Simulation summary

r2SCAN run on Ti2MnRh (P4/mmm) finished: energy above the convex hull = 0.0 meV atom⁻¹, E_coh = 5.09 eV per atom, electronic density of states at the Fermi level N(E_F) = 0.19 per eV per atom, γ_bare = 1.80 mJ/(mol K²), mass density = 7.65 g cm⁻³
r2SCAN run on Sc5 Si1 Sn3 (No. 193) finished: energy above the convex hull = 0.0 meV atom⁻¹, E_coh = 4.61 eV per atom, electronic density of states at the Fermi level N(E_F) = 0.54 per eV per atom, γ_bare = 11.43 mJ/(mol K²), mass density = 5.13 g cm⁻³, formation enthalpy with spin-orbit coupling = -0.772 eV per atom
r2SCAN run on In1 Mg5 Pt4 (No. 123) finished: energy above the convex hull = 37 meV atom⁻¹, E_coh = 4.13 eV per atom, electronic density of states at the Fermi level N(E_F) = 0.22 per eV per atom, γ_bare = 5.2 mJ/(mol K²), mass density = 10.07 g cm⁻³, formation enthalpy with spin-orbit coupling = -0.736 eV per atom
r2SCAN run on Au2 Ge3 (No. 194) finished: energy above the convex hull = 162 meV atom⁻¹, E_coh = 3.53 eV per atom, electronic density of states at the Fermi level N(E_F) = 0.36 per eV per atom, γ_bare = 4.20 mJ/(mol K²), mass density = 10.15 g cm⁻³, formation enthalpy with spin-orbit coupling = 0.141 eV per atom
r2SCAN run on SrMgAg2 (P63/mmc) finished: energy above the convex hull = 17 meV atom⁻¹, E_coh = 2.54 eV per atom, electronic density of states at the Fermi level N(E_F) = 0.45 per eV per atom, γ_bare = 4.28 mJ/(mol K²), mass density = 5.21 g cm⁻³
r2SCAN run on Al1 F12 K2 Zn3 (No. 166) finished: energy above the convex hull = 22 meV atom⁻¹, E_coh = 3.99 eV per atom, electronic density of states at the Fermi level N(E_F) = 0.10 per eV per atom, γ_bare = 4.3 mJ/(mol K²), mass density = 3.39 g cm⁻³
r²SCAN+rVV10 run on InSbSe2 (R-3m) finished: energy above the convex hull = 162 meV atom⁻¹, E_coh = 3.04 eV per atom, electronic density of states at the Fermi level N(E_F) = 0.04 per eV per atom, γ_bare = 0.40 mJ/(mol K²), mass density = 6.15 g cm⁻³, formation enthalpy with spin-orbit coupling = -0.319 eV per atom
r2SCAN run on Ti4AsN2S (P-6m2) finished: energy above the convex hull = 48 meV atom⁻¹, E_coh = 5.87 eV per atom, electronic density of states at the Fermi level N(E_F) = 0.35 per eV per atom, γ_bare = 6.56 mJ/(mol K²), mass density = 5.43 g cm⁻³
r2SCAN run on Ba8RhAu2Sn (P2/m) finished: energy above the convex hull = 89 meV atom⁻¹, E_coh = 3.11 eV per atom, electronic density of states at the Fermi level N(E_F) = 0.85 per eV per atom, γ_bare = 24.1 mJ/(mol K²), mass density = 4.82 g cm⁻³, formation enthalpy with spin-orbit coupling = -0.454 eV per atom
r2SCAN run on Ba3Nb4O12 (Im-3m) finished: energy above the convex hull = 11 meV atom⁻¹, E_coh = 6.58 eV per atom, electronic density of states at the Fermi level N(E_F) = 0.20 per eV per atom, γ_bare = 8.7 mJ/(mol K²), mass density = 6.09 g cm⁻³
r2SCAN run on Ti2VAuN (P4/mmm) finished: energy above the convex hull = 0.0 meV atom⁻¹, E_coh = 5.50 eV per atom, electronic density of states at the Fermi level N(E_F) = 0.49 per eV per atom, γ_bare = 5.80 mJ/(mol K²), mass density = 8.76 g cm⁻³, formation enthalpy with spin-orbit coupling = -1.075 eV per atom
r2SCAN run on Sr3IrZn3 (C2/m) finished: energy above the convex hull = 20 meV atom⁻¹, E_coh = 2.71 eV per atom, electronic density of states at the Fermi level N(E_F) = 0.58 per eV per atom, γ_bare = 9.59 mJ/(mol K²), mass density = 5.72 g cm⁻³, formation enthalpy with spin-orbit coupling = -0.278 eV per atom
r2SCAN run on Mg1 Ni6 Zn6 (No. 71) finished: energy above the convex hull = 82 meV atom⁻¹, E_coh = 3.13 eV per atom, electronic density of states at the Fermi level N(E_F) = 0.50 per eV per atom, γ_bare = 15.5 mJ/(mol K²), mass density = 7.68 g cm⁻³
r2SCAN run on Fe1 Sb2 Sc3 Zr3 (No. 189) finished: energy above the convex hull = 51 meV atom⁻¹, E_coh = 4.89 eV per atom, electronic density of states at the Fermi level N(E_F) = 0.66 per eV per atom, γ_bare = 13.95 mJ/(mol K²), mass density = 5.89 g cm⁻³, formation enthalpy with spin-orbit coupling = -0.563 eV per atom
r2SCAN run on BaSrZn (P4/mmm) finished: energy above the convex hull = 7 meV atom⁻¹, E_coh = 1.90 eV per atom, electronic density of states at the Fermi level N(E_F) = 0.73 per eV per atom, γ_bare = 5.19 mJ/(mol K²), mass density = 3.95 g cm⁻³
r2SCAN run on C1 Sc3 Se2 (No. 12) finished: energy above the convex hull = 0.0 meV atom⁻¹, E_coh = 5.67 eV per atom, electronic density of states at the Fermi level N(E_F) = 0.36 per eV per atom, γ_bare = 5.16 mJ/(mol K²), mass density = 4.77 g cm⁻³
r²SCAN+rVV10 run on In1 S4 Tl2 U1 (No. 10) finished: energy above the convex hull = 63 meV atom⁻¹, E_coh = 4.19 eV per atom, electronic density of states at the Fermi level N(E_F) = 0.24 per eV per atom, γ_bare = 4.48 mJ/(mol K²), mass density = 7.18 g cm⁻³, formation enthalpy with spin-orbit coupling = -0.940 eV per atom
r2SCAN run on Co2GaGe2 (C2/c) finished: energy above the convex hull = 130 meV atom⁻¹, E_coh = 4.00 eV per atom, electronic density of states at the Fermi level N(E_F) = 0.28 per eV per atom, γ_bare = 3.35 mJ/(mol K²), mass density = 7.76 g cm⁻³
r2SCAN run on Al2 O9 Sn1 Sr3 (No. 164) finished: energy above the convex hull = 90 meV atom⁻¹, E_coh = 5.47 eV per atom, electronic density of states at the Fermi level N(E_F) = 0.38 per eV per atom, γ_bare = 13.5 mJ/(mol K²), mass density = 5.45 g cm⁻³, formation enthalpy with spin-orbit coupling = -2.707 eV per atom
r2SCAN run on SrIr2Zn3 (P6/mmm) finished: energy above the convex hull = 0.0 meV atom⁻¹, E_coh = 3.79 eV per atom, electronic density of states at the Fermi level N(E_F) = 0.41 per eV per atom, γ_bare = 5.82 mJ/(mol K²), mass density = 10.38 g cm⁻³, formation enthalpy with spin-orbit coupling = -0.368 eV per atom
r2SCAN run on Sr3Ag4Sn4 (Immm) finished: energy above the convex hull = 32 meV atom⁻¹, E_coh = 3.17 eV per atom, electronic density of states at the Fermi level N(E_F) = 0.54 per eV per atom, γ_bare = 14.0 mJ/(mol K²), mass density = 6.70 g cm⁻³, formation enthalpy with spin-orbit coupling = -0.458 eV per atom
r2SCAN run on Ge3 Rh2 (No. 12) finished: energy above the convex hull = 53 meV atom⁻¹, E_coh = 4.90 eV per atom, electronic density of states at the Fermi level N(E_F) = 0.34 per eV per atom, γ_bare = 4.00 mJ/(mol K²), mass density = 8.70 g cm⁻³
r2SCAN run on Ba2Cu3CmO6 (P4/mmm) finished: energy above the convex hull = 0.0 meV atom⁻¹, E_coh = 5.11 eV per atom, electronic density of states at the Fermi level N(E_F) = 0.14 per eV per atom, γ_bare = 0.41 ×10⁻⁴ k_B/K per atom, mass density = 7.46 g cm⁻³, total moment μ_tot = 0.00 μB per formula unit
r2SCAN run on Mg5Ag (P-62m) finished: energy above the convex hull = 29 meV atom⁻¹, E_coh = 1.97 eV per atom, electronic density of states at the Fermi level N(E_F) = 0.26 per eV per atom, γ_bare = 3.72 mJ/(mol K²), mass density = 3.08 g cm⁻³